At the r²SCAN+rVV10 and r²SCAN level, Sr2ZnP2 (space group Cmc21, no. 36) (remark: signs depend on the cell's orientation) shows a piezoelectric charge coefficient d15 of -1.9 pC/N, a piezoelectric charge coefficient d24 of -24.9 pC/N, a piezoelectric charge coefficient d31 of 4.3 pC/N, a piezoelectric charge coefficient d32 of -42.9 pC/N and a piezoelectric charge coefficient d33 of 35.3 pC/N.

At the r²SCAN+rVV10 and r²SCAN level, MgAl2TeSe3 (space group P1) (remark: signs depend on the cell's orientation) shows a piezoelectric charge coefficient d21 of -0.3 pC/N, a piezoelectric charge coefficient d22 of 0.3 pC/N, a piezoelectric charge coefficient d23 of 0.1 pC/N, a piezoelectric charge coefficient d24 of 1.0 pC/N, a piezoelectric charge coefficient d25 of 4.7 pC/N and a piezoelectric charge coefficient d26 of -0.6 pC/N.

According to r²SCAN+rVV10 and r²SCAN, Cu2CrSe4 (space group I-42m) (remark: signs depend on the cell's orientation) has a piezoelectric charge coefficient d14 of -8.0 pC/N and a piezoelectric charge coefficient d36 of 3.0 pC/N.

At the r²SCAN+U and HSE06 level, BaFeTeO6 (space group P312) (remark: signs depend on the cell's orientation) shows a piezoelectric charge coefficient d14 of -13.8 pC/N and a piezoelectric charge coefficient d22 of -8.4 pC/N.

According to r²SCAN+U and HSE06, Mg2MnTaO6 (space group P1, no. 1) (remark: signs depend on the cell's orientation) has a piezoelectric charge coefficient d21 of -0.9 pC/N, a piezoelectric charge coefficient d22 of 0.6 pC/N, a piezoelectric charge coefficient d23 of 0.1 pC/N, a piezoelectric charge coefficient d24 of -7.4 pC/N, a piezoelectric charge coefficient d25 of -2.4 pC/N and a piezoelectric charge coefficient d26 of 0.9 pC/N.

According to r²SCAN and HSE06, BaRhTeO6 (space group P312, no. 149) (remark: signs depend on the cell's orientation) has a piezoelectric charge coefficient d14 of -3.6 pC/N and a piezoelectric charge coefficient d22 of -2.8 pC/N.

According to r²SCAN+U and HSE06, ZnCr2VO6 (space group P1) (remark: signs depend on the cell's orientation) has a piezoelectric charge coefficient d21 of -2.1 pC/N, a piezoelectric charge coefficient d22 of 3.3 pC/N, a piezoelectric charge coefficient d23 of -0.5 pC/N, a piezoelectric charge coefficient d24 of -7.2 pC/N, a piezoelectric charge coefficient d25 of 0.9 pC/N and a piezoelectric charge coefficient d26 of -3.4 pC/N.

At the r2SCAN level, AuGaS2 (space group Cc, no. 9) (remark: signs depend on the cell's orientation) shows a piezoelectric charge coefficient d11 of -5.0 pC/N, a piezoelectric charge coefficient d12 of -6.2 pC/N, a piezoelectric charge coefficient d13 of 5.4 pC/N, a piezoelectric charge coefficient d15 of -3.0 pC/N, a piezoelectric charge coefficient d24 of 1.6 pC/N and a piezoelectric charge coefficient d26 of -7.3 pC/N.

At the r²SCAN and HSE06 level, Cu2ZrF8 (space group I222, no. 23) (remark: signs depend on the cell's orientation) shows a piezoelectric charge coefficient d14 of -0.1 pC/N, a piezoelectric charge coefficient d25 of -2.5 pC/N and a piezoelectric charge coefficient d36 of -0.8 pC/N.

According to r²SCAN+rVV10 and r²SCAN, K2HgSnSe4 (space group I-42m, no. 121) (remark: signs depend on the cell's orientation) has a piezoelectric charge coefficient d14 of 11.6 pC/N and a piezoelectric charge coefficient d36 of 5.1 pC/N.

According to r²SCAN+rVV10 and HSE06, Ba5Fe4S11 (space group Pmn21, no. 31) (remark: signs depend on the cell's orientation) has a piezoelectric charge coefficient d15 of 7.3 pC/N, a piezoelectric charge coefficient d24 of 3.0 pC/N, a piezoelectric charge coefficient d31 of 2.5 pC/N, a piezoelectric charge coefficient d32 of -3.0 pC/N and a piezoelectric charge coefficient d33 of 0.7 pC/N.